compound, symmetry, theory, remark, result
tetragonal TiNi5As, P4/mmm, PBEsol+DMFT, -, Sommerfeld coefficient γ 9.387 mJ/(mol K²)
V3W3Mo2, Immm, DFT (r2SCAN), -, E_hull 16 meV/atom; cohesive energy per atom 6.24 eV/atom; electronic density of states at the Fermi level N(EF) 0.49 per eV per atom; band-structure Sommerfeld coefficient γ_band 9.28 mJ/(mol K²); mass density 12.63 g/cc; formation energy with SOC -0.088 eV/atom
rhombohedral Ta2V2C3, R3m, PBEsol+DMFT, -, Sommerfeld coefficient γ 9.366 mJ/(mol K²)
Pd2Al3, -, DFT (r2SCAN), -, volume change vs. the unreacted elements 2.44 %; formation energy -390.5 kJ/mol; energy relative to competing phases -20.5 kJ/mol; modulus of elasticity 189 GPa; incompressibility 141 GPa; isotropic shear modulus G 74 GPa
cubic Gd4IrCd, F-43m, DFT (r2SCAN), -, E_hull 0.0 meV/atom; cohesive energy per atom 4.56 eV/atom; electronic density of states at the Fermi level N(EF) 0.52 per eV per atom; band-structure Sommerfeld coefficient γ_band 7.38 mJ/(mol K²); mass density 9.58 g/cc; formation energy with SOC -0.503 eV/atom
Mo6GeSi, Pm-3, DFT (r2SCAN), -, E_hull 2 meV/atom; cohesive energy per atom 5.53 eV/atom; electronic density of states at the Fermi level N(EF) 0.45 per eV per atom; band-structure Sommerfeld coefficient γ_band 8.48 mJ/(mol K²); mass density 9.49 g/cc
ScMg2Ir, Cmcm, DFT (r2SCAN), -, E_hull 68 meV/atom; cohesive energy per atom 4.14 eV/atom; electronic density of states at the Fermi level N(EF) 0.47 per eV per atom; band-structure Sommerfeld coefficient γ_band 4.44 mJ/(mol K²); mass density 6.06 g/cc; formation energy with SOC -0.482 eV/atom
Sc6Fe16Ga7Si, Fm-3m, "r²SCAN, quasi-harmonic to first order, at constant pressure, with the electrons' part, if any", -, constant-pressure heat capacity Cp at 300 K computed with the r2SCAN functional 720 J/(mol K)
rhombohedral Pr2Cr3Co14, R-3m, DFT (r2SCAN), -, E_hull 193 meV/atom; electronic density of states at the Fermi level N(EF) 1.06 per eV per atom; band-structure Sommerfeld coefficient γ_band 47.7 mJ/(mol K²); mass density 8.18 g/cc; total magnetization excluding 4f moments 23.41 μB per formula unit
monoclinic ordered ScRhGa1.5Al0.5, Cm, DFT (r2SCAN), -, E_hull 103 meV/atom; cohesive energy per atom 4.71 eV/atom; electronic density of states at the Fermi level N(EF) 0.59 per eV per atom; band-structure Sommerfeld coefficient γ_band 5.60 mJ/(mol K²); mass density 6.64 g/cc
ScPtIn4, Cmcm, DFT (r2SCAN), -, E_hull 78 meV/atom; cohesive energy per atom 3.69 eV/atom; electronic density of states at the Fermi level N(EF) 0.26 per eV per atom; band-structure Sommerfeld coefficient γ_band 3.66 mJ/(mol K²); mass density 8.68 g/cc; formation energy with SOC -0.473 eV/atom
hexagonal Ba2Sr3InAl5, P-6m2, DFT (r2SCAN), -, E_hull 24 meV/atom; cohesive energy per atom 3.04 eV/atom; electronic density of states at the Fermi level N(EF) 0.65 per eV per atom; band-structure Sommerfeld coefficient γ_band 16.8 mJ/(mol K²); mass density 3.83 g/cc
orthorhombic MgNi2, Pnma, PBEsol+DMFT, -, Sommerfeld coefficient γ 10.338 mJ/(mol K²)
FeSn2 with 2 of 8 Fe atoms replaced by Cu and 6 of 16 Sn atoms by Sb, -, DFT (r2SCAN), it fails the test of stability, volume change vs. the unreacted elements -13.3 %; formation energy 0.131 eV/atom; energy relative to competing phases 0.16 eV/atom
monoclinic HfTa4Mo, C2/m, DFT (r2SCAN), -, E_hull 92 meV/atom; cohesive energy per atom 7.30 eV/atom; electronic density of states at the Fermi level N(EF) 1.15 per eV per atom; band-structure Sommerfeld coefficient γ_band 16.26 mJ/(mol K²); mass density 15.17 g/cc; formation energy with SOC 0.002 eV/atom
monoclinic PdTiS2, C2/m, "PET-OMat, harmonic, on a structure that the potential relaxed and DFT didn't", -, "upper-to-lower edge frequency ratio of the lowest phonon band gap (machine-learning potential, 1 if no gap) 1.06; EZP (ML potential) 36.3 meV/atom; vibrational entropy at 298 K from a machine-learning potential 124.4 J/(mol K)"